crystal & space group & theory & result \\
\hline
GdMn4Si2 & Pnnm & PBE+U & volume of the conventional unit cell 392.3 Å³; number of formula units Z 4; volume per atom 14.01 Å³ \\
hexagonal diamond Si & P63/mmc & Stillinger-Weber (force field) & cell volume (4 atoms) 80.09 Å³; volume per atom 20.02 Å³ \\
Yb4(AsO2)2(AsO3)(AsO4) & P1 & r2SCAN & unit cell volume 271.3 Å³; number of formula units Z 1 \\
ZrSnS4 & P2/m & HSE06+D3(BJ) & conventional cell volume 130.4 Å³; number of atoms in the cell 6; volume per atom 21.73 Å³ \\
Mn5Sn7 & I4mm & r2SCAN & unit cell volume (24 atoms) 509.8 Å³; volume per atom 21.24 Å³ \\
Sn2PtS4Se2 & P3m1 & PBE+D3(BJ) & conventional cell volume 195.0 Å³; number of atoms in the cell 9 \\
Au2Al2Se3S & P1 & rMS-RPBEl & cell volume (8 atoms) 173.9 Å³; volume per atom 21.74 Å³ \\
Ag5AlS4 & Ama2 & r2SCAN+rVV10 & conventional cell volume (40 atoms) 795.6 Å³; volume per atom 19.89 Å³ \\